Computed values

According to r2SCAN+D3(BJ), bismuthinite (bismuth sulphide) has a lowest q = 0 optical phonon frequency ν$_{opt}$ (minus sign if imaginary) of 18.83 cm-1.
According to r²SCAN, ScGaS2 in P63/mmc has a V$_{zz}$ at the Sc nucleus of 0.05 ×10²¹ V/m², a Sc quadrupolar asymmetry parameter η$_Q$ of 0.00, a Sc quadrupolar coupling constant C$_Q$ (absolute value) of 0.264 MHz, a highest Sc NQR frequency of 0.057 MHz, a V$_{zz}$ at the Ga nucleus of -1.35 ×10²¹ V/m² and a Ga quadrupolar asymmetry parameter η$_Q$ of 0.00.
According to r²SCAN, Sc5ZrC4 in C2/m (remark: metallic, and in good metals electrons carry most of the heat) has a bulk/shear modulus ratio of 1.37, a longitudinal sound velocity of 7.78 km/s, a sound velocity v$_T$ (shear mode) of 4.73 km/s, a mean acoustic wave velocity of 5.22 km/s, a θ$_D$ of 621 K and a lower limit of lattice thermal conductivity of 1.5 W/m·K.
At the r2SCAN+rVV10 with HSE06 band edges level, the R3m NiS(11$\bar{2}$0)/Cmcm SnSe(010) contact (remark: this method failed a lab check: a barrier's change between two metals on one substrate) shows a Schottky barrier Φ$_n$ of 0.55 eV and a Schottky barrier Φ$_p$ of -0.07 eV.
According to r²SCAN, KLiPO$_3$F·H$_2$O in P2$_1$/c has a H rms displacement from equilibrium along a, ⟨u_a²⟩^(1/2), at 298 K of 0.191 angstrom, a u$_{rms}$(H) along b at 298 K of 0.180 angstrom, an rms vibrational amplitude of hydrogen in the c direction at 298 K of 0.172 angstrom, a P rms displacement from equilibrium along a, ⟨u_a²⟩^(1/2), at 298 K of 0.111 angstrom, a u$_{rms}$(P) along b at 298 K of 0.103 angstrom and an rms vibrational amplitude of phosphorus in the c direction at 298 K of 0.108 angstrom.
At the r²SCAN level, Al$_9$Au$_4$Y$_{11}$ in Cmmm shows a density of states at the Fermi level with spin-orbit coupling of 0.50 per eV per atom.
According to GW (G₀W₀@r2SCAN), CoGeOS in P2$_1$/m has a quasiparticle residue at the top of the valence band of 0.57 and a Z$_{CBM}$ of 0.61.
According to HSE, MgGa2Se4 in P-42m has a calculated density of 4.449 g/cm3, an average nearest-neighbor distance of 2.453 angstrom, a unit-cell parameter a of 5.491 angstrom, a cell parameter along the c axis of 5.936 angstrom and an average nearest-neighbor distance at the 3-coordinate Se site of 2.479 angstrom.
At the r2SCAN+rVV10 level, IrBr3Cl in Cc shows an Ir 5d orbital occupancy per atom of 7.4, a normalized first moment of the occupied Ir 5d projected density of states about E$_F$ of -3.14 eV, a Br 4p orbital occupancy per atom of 5.1, a normalized first moment of the occupied Br 4p projected density of states about E$_F$ of -2.99 eV, a Cl 3p orbital occupancy per atom of 5.3 and a normalized first moment of the occupied Cl 3p projected density of states about E$_F$ of -2.58 eV.
According to r2SCAN + spin-orbit coupling, mobile holes (h⁺) in NbCuO$_3$ in P2$_1$/c (remark: The undoped crystal's own electrons and holes change the coefficient by 10 μV/K or more up to 10¹⁸ per cm³ at 600 K and up to 10²⁰ at 900 K, and the second set's often at heavier doping and lower temperature too. Those values, of which some even have their sign reversed, hang on the gap, and on giving electrons and holes the same relaxation time. r2SCAN usually makes a gap too narrow. HSE06 gives these bands a gap of 1.80 eV) has a maximum PF/τ at 300 K of 15 ×10¹⁰ W/(m K² s), a maximum PF/τ at 600 K of 19 ×10¹⁰ W/(m K² s) and a maximum PF/τ at 900 K of 18 ×10¹⁰ W/(m K² s).
According to r²SCAN, Y4Mg3Al in R-3m has an absorption cross section per unit volume of a small sphere in water from 400 to 700 nm of 17 μm²/μm³ and an absorption cross section per unit volume of a small sphere in water from 700 to 1350 nm of 5.9 μm²/μm³.
At the r²SCAN level, albite (AlNaSi$_3$O$_8$) shows a V$_{zz}$ at the Na nucleus of 1.22 ×10²¹ V/m², a Na quadrupolar asymmetry parameter η$_Q$ of 0.30, a Na quadrupolar coupling constant C$_Q$ (absolute value) of 3.07 MHz, a highest Na NQR frequency of 1.56 MHz, a V$_{zz}$ at the Al nucleus of -0.81 ×10²¹ V/m² and an Al quadrupolar asymmetry parameter η$_Q$ of 0.79.
At the r2SCAN with HSE06 band edges level, Y substituting for Ca in cotunnite-type calcium difluoride (in the growth environment that most promotes this defect) shows a defect formation energy of the +1 charge state for E$_F$ at the valence band edge of -7.42 eV, a defect formation energy of the 0 charge state for E$_F$ at the valence band edge of 1.76 eV, a defect formation energy of the -1 charge state for E$_F$ at the valence band edge of 11.19 eV, a defect formation energy of the -2 charge state for E$_F$ at the valence band edge of 21.02 eV and a defect formation energy of the -3 charge state for E$_F$ at the valence band edge of 31.16 eV.
At the r²SCAN level, URe2 in Cmcm shows a C$_{11}$ of 315 GPa, a C$_{12}$ of 180 GPa, a C$_{13}$ of 177 GPa, a C$_{22}$ of 282 GPa, a C$_{23}$ of 159 GPa and a C$_{33}$ of 191 GPa.
At the PBEsol+DMFT level, AlAg$_2$Mn$_2$S$_6$ in C2/m shows a largest local d moment surviving at long times in the paramagnet of 2.620 Bohr magnetons and a maximum instantaneous local moment of a d shell of 2.930 Bohr magnetons.
At the r²SCAN level, Dy$_3$WO$_9$B in P6$_3$ shows a n (E ⊥ c) of 2.021 and an index of refraction for c-polarized light of 2.049.